Simulation summary

When AgCu intermetallic [Amm2] is calculated with HSE06, the volume of the unit cell (12 atoms) is 206.8 Å³. When 2H-WSe2 is calculated with r2SCAN+rVV10, the volume of the unit cell (6 atoms) is 126.1 Å³. We ran r2SCAN on SnTe (tin telluride) [P63/mmc] and found that its volume of the unit cell (4 atoms) is 131.8 Å³. When CeNiSi2 (cerium nickel silicide) [Cmcm] is calculated with r2SCAN, the volume of the unit cell (Z = 4) is 273.1 Å³.